Computed values

NaPd3Tl5 (P6/mmm) was studied in r²SCAN, where its total magnetization equals 0.00 μB per formula unit.

Ba2TaMoO6 (Cmmm) was studied in r²SCAN, where its total spin moment per formula unit equals 0.00 μB.